First-principles data

| crystal | space group | case | method | remark | result |
|---|---|---|---|---|---|
| Y5Sc5Sn6 | Amm2 | - | r²SCAN | - | energy above hull (E_hull) 4 meV atom⁻¹; E_coh 4.59 eV/atom; DOS at the Fermi level 0.51 per eV per atom; bare Sommerfeld coefficient 19.2 mJ/(mol K²); crystal density 5.55 g/cm³; formation enthalpy with spin-orbit coupling -0.820 eV/atom |
| NbW3S4Se4 | Imm2 | - | PBEsol+DMFT | - | electronic heat capacity coefficient 9.02 mJ/(mol K²) |
| Fe6Co | R-3 | - | r²SCAN | - | energy above hull (E_hull) 19 meV atom⁻¹; E_coh 4.73 eV/atom; DOS at the Fermi level 0.64 per eV per atom; bare Sommerfeld coefficient 10.50 mJ/(mol K²); crystal density 8.08 g/cm³ |
| Sc2PtPdGa2 | P-6m2 | in the unit cell of Ti2PtPdGa2 | PBEsol+DMFT | - | electronic heat capacity coefficient 6.810 mJ/(mol K²) |
| PdSn3 with 4/8 of the Pd sublattice occupied by Ag | - | - | r²SCAN | - | volume change relative to the constituent elements -2.60 %; formation energy -0.121 eV/atom; signed distance to the convex hull of competing phases (negative if stable) 0.038 eV/atom |
| CdBeO2 | I-42d | - | r²SCAN | - | phonon contribution to the entropy (T = 50 K) 7.2 J/(mol K); phonon contribution to the entropy (T = 100 K) 20.4 J/(mol K); phonon contribution to the entropy (T = 200 K) 46.8 J/(mol K); phonon contribution to the entropy (T = 298 K) 70.8 J/(mol K); phonon contribution to the entropy (T = 600 K) 127.6 J/(mol K); phonon contribution to the entropy (T = 1000 K) 175.2 J/(mol K) |
| TiRuRhIr | Pmmm | - | r²SCAN | - | energy above hull (E_hull) 65 meV atom⁻¹; E_coh 6.45 eV/atom; DOS at the Fermi level 1.04 per eV per atom; bare Sommerfeld coefficient 9.84 mJ/(mol K²); crystal density 13.1 g/cm³; formation enthalpy with spin-orbit coupling -0.563 eV/atom |
| IrO(AsO4) | P212121 | - | PET-MAD, harmonic, at constant volume, on a structure that the potential relaxed and DFT didn't | - | MLIP harmonic C_V(298 K) 126.0 J/(mol K) |
| Sc2Ag4Zn5 | Fmmm | - | r²SCAN | - | energy above hull (E_hull) 94 meV atom⁻¹; E_coh 2.60 eV/atom; DOS at the Fermi level 0.57 per eV per atom; bare Sommerfeld coefficient 14.9 mJ/(mol K²); crystal density 7.10 g/cm³ |
| amorphous As19Si18Se45Te18 | - | - | r2SCAN+rVV10 | a learned potential made the glass | phonon entropy S_ph (T = 300 K) 4.74 k_B per atom; zero-point vibrational energy 31.9 meV atom⁻¹ |
| orthorhombic perovskite NdCoO3 | - | - | r2SCAN+U | - | heat capacity C_v at 50 K 12.5 J/(mol K); heat capacity C_v at 100 K 36.0 J/(mol K); heat capacity C_v at 200 K 75.0 J/(mol K); heat capacity C_v at 298 K 95.5 J/(mol K); heat capacity C_v at 600 K 116.0 J/(mol K); heat capacity C_v at 1000 K 121.5 J/(mol K) |
| Zr2Ni2Rh4B | I4/mmm | - | r²SCAN | - | energy above hull (E_hull) 0.0 meV atom⁻¹; E_coh 6.19 eV/atom; DOS at the Fermi level 0.55 per eV per atom; bare Sommerfeld coefficient 11.61 mJ/(mol K²); crystal density 9.79 g/cm³ |
| Hf4ZrMo | C2/m | - | r²SCAN | - | energy above hull (E_hull) 66 meV atom⁻¹; E_coh 6.11 eV/atom; DOS at the Fermi level 1.09 per eV per atom; bare Sommerfeld coefficient 15.42 mJ/(mol K²); crystal density 11.71 g/cm³; formation enthalpy with spin-orbit coupling 0.014 eV/atom |
| MoCuAl | Imma | - | PBEsol+DMFT | - | electronic heat capacity coefficient 3.111 mJ/(mol K²) |
| VNb2TiN4 | P3m1 | - | PBEsol+DMFT | - | electronic heat capacity coefficient 12.328 mJ/(mol K²) |
| ZrPtIn | P-62m | - | r²SCAN | - | energy above hull (E_hull) 11 meV atom⁻¹; E_coh 5.51 eV/atom; DOS at the Fermi level 0.24 per eV per atom; bare Sommerfeld coefficient 1.74 mJ/(mol K²); crystal density 11.35 g/cm³; formation enthalpy with spin-orbit coupling -0.915 eV/atom |
| Fe3AlSi2 | P4/mmm | - | r²SCAN | - | phonon contribution to the entropy (T = 50 K) 1.8 J/(mol K); phonon contribution to the entropy (T = 100 K) 16.8 J/(mol K); phonon contribution to the entropy (T = 200 K) 67.8 J/(mol K); phonon contribution to the entropy (T = 298 K) 113.4 J/(mol K); phonon contribution to the entropy (T = 600 K) 208.2 J/(mol K); phonon contribution to the entropy (T = 1000 K) 282.0 J/(mol K) |
| Sc4Zr3O12 | P-1 | - | r²SCAN | - | phonon contribution to the entropy (T = 50 K) 15 J/(mol K); phonon contribution to the entropy (T = 100 K) 66 J/(mol K); phonon contribution to the entropy (T = 200 K) 205 J/(mol K); phonon contribution to the entropy (T = 298 K) 332 J/(mol K); phonon contribution to the entropy (T = 600 K) 618 J/(mol K); phonon contribution to the entropy (T = 1000 K) 847 J/(mol K) |
| InMoN2 | R-3m | - | PBEsol+DMFT | - | electronic heat capacity coefficient 6.776 mJ/(mol K²) |
| Sc4PtAl | F-43m | - | r²SCAN | - | energy above hull (E_hull) 10 meV atom⁻¹; E_coh 4.93 eV/atom; DOS at the Fermi level 0.79 per eV per atom; bare Sommerfeld coefficient 11.22 mJ/(mol K²); crystal density 5.22 g/cm³; formation enthalpy with spin-orbit coupling -0.702 eV/atom |
| Pr2AuP3 | Pnma | - | r²SCAN | 4f levels left out | energy above hull (E_hull) 40 meV atom⁻¹; DOS at the Fermi level 0.09 per eV per atom; bare Sommerfeld coefficient 1.32 mJ/(mol K²); crystal density 7.05 g/cm³; formation enthalpy with spin-orbit coupling -1.184 eV/atom |
| La3RhSe2 | I4/mmm | - | PBEsol+DMFT | - | electronic heat capacity coefficient 10.998 mJ/(mol K²) |
| 3R-Nb2CS2 | - | -1.6% strain applied along the [11-20] axis | PBEsol+DMFT | - | electronic heat capacity coefficient 3.595 mJ/(mol K²) |
| HfRh3B | Pm-3m | - | r²SCAN | - | energy above hull (E_hull) 43 meV atom⁻¹; E_coh 6.59 eV/atom; DOS at the Fermi level 0.02 per eV per atom; bare Sommerfeld coefficient 0.25 mJ/(mol K²); crystal density 12.03 g/cm³; formation enthalpy with spin-orbit coupling -0.815 eV/atom |